Simulation summary

IrAsTe (Pca21); r2SCAN; cell volume per atom 20 Å³ per atom